Calculated properties

* Pm-3m HoRh(110) on P-4m2 Si3Ge(112) [diamond structure (110)]: r2SCAN+rVV10 (remark: this method failed a lab check: work of separation) ideal work of separation (W<sub>sep</sub>) 2.84 J/m^2
* MoO<sub>2</sub>(10-1) [P2<sub>1</sub>/c] on InAs(110) [F-43m]: r2SCAN+rVV10 (remark: this method failed a lab check: work of separation) ideal work of separation (W<sub>sep</sub>) 0.731 J/m^2
* Sb(0001) [R-3m] on InGaO<sub>3</sub>(0001) [P6<sub>3</sub>/mmc]: r2SCAN+rVV10 (remark: this method failed a lab check: work of separation) ideal work of separation (W<sub>sep</sub>) 0.33 J/m^2
* P-43n Ag3PO4(100) on I4/mmm Sr3Ti2O7(001): r2SCAN+rVV10 ideal work of separation (W<sub>sep</sub>) 1.01 J/m^2, minimum distance across the interface d<sub>min</sub> 2.06 Å, interface dipole potential 1.52 eV
* Li(110) [Im-3m] on La<sub>2</sub>Zr<sub>2</sub>O<sub>7</sub>(110) [Fd-3m]: r2SCAN+rVV10 (remark: this method failed a lab check: work of separation) ideal work of separation (W<sub>sep</sub>) 1.04 J/m^2
* TaSb<sub>2</sub>(20-1) [C2/m] on HfO<sub>2</sub>(001) [P4<sub>2</sub>/nmc]: r2SCAN+rVV10 (remark: this method failed a lab check: work of separation) ideal work of separation (W<sub>sep</sub>) 0.67 J/m^2
* Sn(100) [I4<sub>1</sub>/amd] on NbSi<sub>2</sub>(10-10) [P6<sub>2</sub>22], fit 2: r2SCAN+rVV10 ideal work of separation (W<sub>sep</sub>) 2.10 J/m^2, minimum distance across the interface d<sub>min</sub> 2.78 Å, ΔΦ (Sn relative to NbSi<sub>2</sub>) 0.450 eV
* MgAg(110) [Pm-3m] on ZnS(110) [F-43m]: r2SCAN+rVV10 (remark: this method failed a lab check: work of separation) ideal work of separation (W<sub>sep</sub>) 0.881 J/m^2